Simulation summary

hexagonal Ir6YbSi4 (P-6m2, No. 187) by r2SCAN meta-GGA → electronic DOS at the Fermi energy 0.67 per eV per atom
ordered W0.5Mo0.5SeTe, 2D sheet by r2SCAN meta-GGA → ionization potential (IP) 5.11 eV
rhombohedral NiCsAsO4 (R-3, No. 148) by HSE06 hybrid DFT → formation energy per atom -1.59 eV per atom
orthorhombic MnCrW (Imma, No. 74) by PET-OMat-S (machine-learned potential) → volume per atom 12.8 Å³/atom
spinel CoNi2O4 (Fd-3m, No. 227) by HSE06 hybrid DFT → calculated energy gap for one spin direction 5.28 eV
monoclinic CeBaI2Br2 (C2/c, No. 15) by r²SCAN+U → shortest Ce–Br distance 3.17 angstrom, shortest Ba–Br distance 3.29 angstrom, shortest Ce–I distance 3.38 angstrom
triclinic C12H11NO3 (P-1, No. 2) by r²SCAN+rVV10 → nitrogen 2p occupation number per atom 3.7, centroid of the occupied N 2p PDOS (E_VBM = 0) -4.56 eV
trigonal Au3MgSc2 (P-3m1, No. 164) by r2SCAN meta-GGA → calculated energy gap including spin-orbit interaction 0.00 eV
Y3CuSn2 (Pnma) by r2SCAN meta-GGA → copper electric field gradient (Vzz) 1.79 ×10²¹ V/m², η of the EFG at Cu 0.04, magnitude of e²qQ/h at the Cu site 9.51 MHz, frequency of the uppermost Cu NQR line 4.75 MHz
Nd2Cu(SO4)2(TeO3)2 (P-1), at 300 K by r2SCAN meta-GGA → frequency at 50% cumulative lattice thermal conductivity 42 cm-1
trigonal Mo2ScNaO8 (P-3m1, No. 164) by r²SCAN shifted to the HSE06 gap → n(E ⊥ c) at 589 nm 1.95, refractive index nc at 589 nm 1.99
monoclinic K4(H2P2O7)2·H2O (C2/c, No. 15), Li interstitial (Li_i), at the defect's most favorable μ limit by r²SCAN with HSE06 band edges (remark: further charges may be stable) → energy of defect formation with the Fermi level at the gap centre 1.19 eV